Calculated properties

Formula & Symmetry & Method & Result \\
\hline
WNb2TiN4 & Pmm2 & rev-vdW-DF2 & cell volume (Z = 1) 81.97 Å³ \\
Cd3MgS2Se2 & R3m & PBEsol & cell volume (hexagonal axes) 622.1 Å³; number of formula units Z 3 \\
PdMnZr4P2 & Pm & r2SCAN & cell volume 143.6 Å³; number of atoms in the cell 8 \\
GaMnCrC & R3m & r2SCAN & cell volume (hexagonal axes) 140.6 Å³; number of formula units Z 3 \\
Sc3In2N5 & C2/m & PET-OMat-S+D3(BJ) (machine-learned potential) & cell volume 236.4 Å³; number of formula units Z 2; volume per atom 11.82 Å³ \\
NbTaGe3As & Cm & PBEsol & cell volume (12 atoms) 207.7 Å³; volume per atom 17.31 Å³ \\
NiMgK2F6 & P4/mmm & r2SCAN+U & cell volume 127.9 Å³; number of formula units Z 1; volume per atom 12.79 Å³ \\
Ge2As & R-3m & rev-vdW-DF2 & cell volume (hexagonal axes) 420.1 Å³; number of atoms in the cell 18 \\
B2NAs & R3m & MACE-MPA-0 (machine-learned potential) & cell volume (hexagonal axes, Z = 3) 120.1 Å³; volume per atom 10.01 Å³ \\
Hg2Ti3B4 & P-3m1 & r2SCAN+rVV10 & cell volume 108.7 Å³; number of atoms in the cell 9; volume per atom 12.08 Å³ \\
Ge2Sn4Se5Te & P3m1 & PET-OMat-S (machine-learned potential) & cell volume 330.0 Å³; number of atoms in the cell 12 \\
NaGeSbO5 & C2/c & r2SCAN+rVV10 & cell volume 390.7 Å³; number of formula units Z 4 \\
AuIn3Sb4 & P4/mmm & r2SCAN & cell volume (8 atoms) 216.0 Å³; volume per atom 27.00 Å³ \\
SnPbTe2 & R3m & r2SCAN & cell volume (hexagonal axes) 424.4 Å³; number of atoms in the cell 12 \\
molybdenum diphosphide & C2/m & PBEsol & cell volume 171.5 Å³; number of atoms in the cell 12 \\
FeMnSi8 & Cmmm & PBEsol & cell volume 282.4 Å³; number of formula units Z 2 \\